Calculated properties

Q: What does DFT (r2SCAN) give for CuV<sub>2</sub>Se<sub>4</sub> [#227]?
A: The total magnetic moment is 3.13 μB/formula unit.

Q: What does r2SCAN+rVV10 give for tin disulfide [#227]?
A: The total magnetic moment is 0.00 μB/formula unit.

Task: estimate the DFT (PBEsol) result for Mn2Fe5Co [C2/m] (remark: another spin order may be lower).
Answer: total magnetic moment 14.73 μB/formula unit

Task: estimate the hybrid DFT (HSE06) result for BaSrZr2O6 [P4/mmm].
Answer: total magnetic moment 0.00 μB/formula unit

Q: What does DFT (r2SCAN) give for Ba<sub>3</sub>WN<sub>4</sub> [#61]?
A: The total magnetic moment is 0.00 μB/formula unit.

Q: What does optB86b-vdW give for AlB2-type chromium diboride (remark: other calculations of this phase find no net moment)?
A: The total magnetic moment is 0.62 μB/formula unit.

Q: What does hybrid DFT (HSE06) give for ZnTaSbO<sub>6</sub> [#102]?
A: The total magnetic moment is 0.00 μB/formula unit.

Task: estimate the r2SCAN+U result for Ca<sub>10</sub>NiCr<sub>9</sub>O<sub>36</sub>(O<sub>2</sub>)<sub>2</sub> [#22].
Answer: total magnetic moment 0.00 μB/formula unit

Task: estimate the DFT (r2SCAN) result for Cs<sub>2</sub>MoO<sub>2</sub>F<sub>4</sub> [#8].
Answer: total magnetic moment 0.00 μB/formula unit

Task: estimate the r2SCANh result for InB<sub>3</sub>O<sub>6</sub> [#5].
Answer: total magnetic moment 0.00 μB/formula unit

Q: What does DFT (PBE) give for YFe<sub>2</sub>RhGe<sub>2</sub> [#65] (remark: another spin order may be lower)?
A: The total magnetic moment is 2.35 μB/formula unit.

Q: What does hybrid DFT (HSE06) give for Sc3MoO6 [R-3]?
A: The total magnetic moment is 0.00 μB/formula unit.

Task: estimate the DFT (r2SCAN) result for Ta<sub>3</sub>Co<sub>2</sub>Ni<sub>4</sub>Ga<sub>3</sub> [#139].
Answer: total magnetic moment 0.00 μB/formula unit

Q: What does r2SCAN+D4 give for CuSO4 [Pnma] (remark: in its own antiferromagnetic order)?
A: The total magnetic moment is 0.00 μB/formula unit.

Q: What does r2SCAN+rVV10 give for cubic barium cerate?
A: The total magnetic moment is 0.00 μB/formula unit.

Task: estimate the SOGGA result for MnCo [#123] (remark: other calculations of this phase find no net moment).
Answer: total magnetic moment 0.75 μB/formula unit